DFT results

Formula; Space group; System; Theory; Lowest optical phonon frequency at Γ (imaginary shown as negative) [cm⁻¹]
AuBiTe2; R-3m; using the InBiTe2 cell parameters; HSE12; -68.47